RuIr (P-6m2, no. 187) by MACE-MPA-0 (machine-learned potential) -> unit-cell volume (2 atoms) 28.20 Å³, volume per atom 14.10 Å³
WVO4 (P-421m) by DFT (r2SCAN) -> unit-cell volume 124.1 Å³, number of formula units Z 2
NaVSi2O6 (C2/c) by AM05 -> unit-cell volume (40 atoms) 430.0 Å³
Ba5(AsO4)3Cl (P63/m) by DFT (r2SCAN) -> unit-cell volume (Z = 2) 753.1 Å³
Zn5STe4 (R3m, no. 160) by PET-MAD-S 1.6 (machine-learned potential) -> unit-cell volume (hexagonal axes) 800.9 Å³, number of formula units Z 3, volume per atom 26.70 Å³
H3CdSI3 (P1, no. 1) by HSE06+D3 -> unit-cell volume (8 atoms) 243.2 Å³
CaY2Au3 (P4/mmm, no. 123) by PET-MAD-S 1.6 (machine-learned potential) -> unit-cell volume (6 atoms) 141.1 Å³
Sr2Cu3O4Br2 (I4/mmm, no. 139) by r2SCAN+U -> unit-cell volume 403.5 Å³, number of formula units Z 2, volume per atom 18.34 Å³